Compound  Space group  Functional  Result
monoclinic Na₂Th(PO₄)₂  C2/c  DFT-r2SCAN  cell volume V (104 atoms) 1299 Å³
In5Ga3Te4Se4  Cm  r2SCAN+D3(BJ)-ATM  unit-cell volume (32 atoms) 953.9 Å³; volume per atom 29.81 Å³
BaSrScNbO6  P4/nmm  PET-OMAD-S (machine-learned potential)  unit-cell volume 269.9 Å³; number of formula units Z 2; volume per atom 13.49 Å³
Cu3MgCd2P4  P-42m  SevenNet-0 (machine-learned potential)  unit cell volume 185.9 Å³; number of atoms in the cell 10
monoclinic BeCd₄Se₂Te₃  Cm  MACE-MPA-0 (machine-learned potential)  cell volume 616.6 Å³; number of formula units Z 2
monoclinic Na₃LiB₂F₁₀  C2/m  DFT-r2SCAN  unit cell volume (32 atoms) 395.6 Å³
orthorhombic LaAl₂N₃  Cmc2₁  DFT-HSE06  volume of the conventional unit cell 314.9 Å³; number of formula units Z 4
cubic Ti₂TcPt  Fm3̄m  DFT-r2SCAN  conventional cell volume 240.6 Å³; number of formula units Z 4
monoclinic Ho₂La₅Mn₄C₉  C2/m  DFT-PBE  unit-cell volume 663.6 Å³; number of formula units Z 2
cubic RaTiO₃  Pm3̄m  r2SCANh  cell volume 65.85 Å³; number of atoms in the cell 5; volume per atom 13.17 Å³
orthorhombic Y₂MgIn₃  Fmmm  DFT-r2SCAN  cell volume 1203 Å³; number of atoms in the cell 48; volume per atom 25.06 Å³
Ni2RuRe3O11F  Amm2  PBE0  unit-cell volume 387.7 Å³; number of atoms in the cell 36; volume per atom 10.77 Å³